Computed values

Task: estimate the r2SCAN result for IrNiGe$_2$ (space group P2$_1$/m).
Answer: energy above hull 15 meV/atom, cohesive energy 5.21 eV/atom, states at Fermi level 0.21 per eV per atom, unenhanced Sommerfeld coefficient 1.96 mJ/(mol K²), density 11.23 g/cm³ and formation energy with spin-orbit coupling -0.313 eV/atom

Task: estimate the harmonic phonons in HSE06 (as a correction to r2SCAN's) result for ScLiS$_2$ (space group R-3m) (element: Li).
Answer: ratio of the lowest phonon gap's upper edge to its lower (1 if there is no gap) by HSE06 1, zero-point energy by HSE06 42.0 meV per atom, vibrational entropy at 298 K by HSE06 102.0 J/(mol K), harmonic heat capacity at 298 K by HSE06 89.6 J/(mol K), mean frequency of Li's vibrations by HSE06 216 cm⁻¹ and mean force constant of Li by HSE06 20.1 N/m

Task: estimate the r2SCAN, quasi-harmonic to first order, at constant pressure, with the electrons' part, if any result for Pt$_3$CaO$_6$ (space group Immm).
Answer: heat capacity at constant pressure at 300 K by r2SCAN 195 J/(mol K)

Task: estimate the r2SCAN result for AgScSnS4 (space group Imma).
Answer: vibrational entropy (50 K) 27.3 J/(mol K), vibrational entropy (100 K) 74.9 J/(mol K), vibrational entropy (200 K) 159.6 J/(mol K), vibrational entropy (298 K) 221.2 J/(mol K), vibrational entropy (600 K) 337.4 J/(mol K) and vibrational entropy (1000 K) 424.9 J/(mol K)

Q: What does r2SCAN give for monoclinic InZnNi₄ (space group C2/m, monoclinic)?
A: The energy above hull is 112 meV/atom, the cohesive energy is 3.79 eV/atom, the states at Fermi level is 0.68 per eV per atom, the unenhanced Sommerfeld coefficient is 9.60 mJ/(mol K²) and the density is 9.32 g/cm³.

Task: estimate the PBEsol+DMFT result for a (001)-oriented Ni$_2$HfTe$_3$ surface (space group C2/m) (slab thickness = 7.1 Å).
Answer: electronic heat capacity coefficient γ 21.120 mJ/(mol K²)

Task: estimate the r2SCAN, harmonic, at constant volume result for Fe2TiSi (space group Fm-3m).
Answer: harmonic heat capacity at 298 K by r2SCAN 83.6 J/(mol K)

Q: What does r2SCAN give for SnAgMg$_2$ (space group P4/mmm)?
A: The energy above hull is 91 meV/atom, the cohesive energy is 2.50 eV/atom, the states at Fermi level is 0.33 per eV per atom, the unenhanced Sommerfeld coefficient is 3.08 mJ/(mol K²), the density is 5.48 g/cm³ and the formation energy with spin-orbit coupling is -0.117 eV/atom.

Q: What does r2SCAN+rVV10 give for La$_6$As$_3$TeS$_2$ (space group C2/m)?
A: The energy above hull is 27 meV/atom, the cohesive energy is 5.66 eV/atom, the states at Fermi level is 0.39 per eV per atom, the unenhanced Sommerfeld coefficient is 11.0 mJ/(mol K²), the density is 6.01 g/cm³ and the formation energy with spin-orbit coupling is -2.059 eV/atom.

Q: What does r2SCAN+rVV10 give for amorphous H$_{10}$N$_7$Si$_{83}$ (2.344 g/cm3) (remark: a learned potential made the glass)?
A: The vibrational entropy at 300 K is 2.18 k_B per atom and the zero-point energy is 78.6 meV/atom.

Q: What does a learned potential, harmonic, on a structure that the potential relaxed and DFT didn't give for V$_2$Ga$_4$O$_{11}$ (space group P2$_1$3)?
A: The ratio of the lowest phonon gap's upper edge to its lower (1 if there is no gap) by a learned potential is 1.02, the zero-point energy by a learned potential is 75.9 meV per atom and the vibrational entropy at 298 K by a learned potential is 338 J/(mol K).

Task: estimate the PBEsol+DMFT at 600 K with a fixed double counting result for Sn$_3$Co$_8$Ti$_9$C$_6$ (space group P4/mmm) (double counting: fixed, bands: pbesol, kelvin: 600).
Answer: magnetic ions' share of the states at the poorer edge of the gap by DMFT, taken as 0 if there is no gap or a wide band sets it 0.00 % and electronic heat capacity coefficient by DMFT 112 mJ/(mol K²)

Task: estimate the r2SCAN result for AuMg$_4$Ba (space group Pmma).
Answer: energy above hull 15 meV/atom, cohesive energy 2.37 eV/atom, states at Fermi level 0.63 per eV per atom, unenhanced Sommerfeld coefficient 8.88 mJ/(mol K²), density 4.39 g/cm³ and formation energy with spin-orbit coupling -0.333 eV/atom

Q: What does PBEsol+DMFT give for NiPt (space group Pmmn)?
A: The electronic heat capacity coefficient γ is 17.950 mJ/(mol K²).
In the lab, Pt0.5Ni0.5 (alloy, disordered fcc, Fm-3m) shows a Sommerfeld coefficient of 12.81 mJ/(mol K²) (polycrystal, disordered, low-temperature specific heat).

Q: What does a learned potential, harmonic, on a structure that the potential relaxed and DFT didn't give for TiTe$_5$ (space group Cmcm)?
A: The ratio of the lowest phonon gap's upper edge to its lower (1 if there is no gap) by a learned potential is 1.09, the zero-point energy by a learned potential is 22.7 meV per atom and the vibrational entropy at 298 K by a learned potential is 255.0 J/(mol K).

Task: estimate the r2SCAN result for CoScSb (space group P-62m).
Answer: energy above hull 149 meV/atom, cohesive energy 4.36 eV/atom, states at Fermi level 0.18 per eV per atom, unenhanced Sommerfeld coefficient 1.26 mJ/(mol K²), density 6.97 g/cm³ and formation energy with spin-orbit coupling -0.596 eV/atom